{"formula": "In4SbS8", "sg": "Cm", "xc": "r²SCAN+rVV10", "net spin moment (with spin-orbit coupling) [μB per formula unit]": 0.97}
{"formula": "RuVO5", "sg": "Pbcm", "xc": "r²SCAN+rVV10", "volume [Å³/atom]": 10.3}